Simulation summary

1. TiN2O6F2 (No. 164): r²SCAN+D3(BJ) unit-cell volume 118.2 Å³, number of formula units Z 1
2. Ca2MgGeN (No. 123): SOGGA conventional cell volume (5 atoms) 96.58 Å³